Calculated properties

At the r2SCAN level, TlCd3K2 (R-3m, rhombohedral) (species: O2) shows an energy release (−ΔE) on reactive uptake of O2 of 6.80 eV per molecule and a gravimetric O2 uptake in the first step of 0.8 %.
According to r2SCAN, chalcopyrite GaCuTe2 (species: O2) has an energy release (−ΔE) on reactive uptake of O2 of 5.39 eV per molecule and a gravimetric O2 uptake in the first step of 3.1 %.
At the r2SCAN+rVV10 level, beta-P4S5 (remark: the crystal is unstable) shows an energy release (−ΔE) on reactive uptake of O2 of 6.14 eV per molecule.
According to r2SCAN+rVV10, Li4MnZr2Cl12 (Cmmm) (species: O2) has an energy release (−ΔE) on reactive uptake of O2 of 10.18 eV per molecule and a gravimetric O2 uptake in the first step of 2.3 %.
According to r2SCAN+rVV10, famatinite Cu3SbS4 (I-42m) has an energy release (−ΔE) on reactive uptake of O2 of 4.01 eV per molecule and a gravimetric O2 uptake in the first step of 7.3 %.
According to r2SCAN+rVV10, KAsTe2 (R-3m) (remark: the crystal is unstable) has an energy release (−ΔE) on reactive uptake of O2 of 5.24 eV per molecule.
According to r2SCAN+rVV10, NbCs3S4 (Pnma, orthorhombic) has an energy release (−ΔE) on reactive uptake of O2 of 4.84 eV per molecule and a gravimetric O2 uptake in the first step of 12.9 %.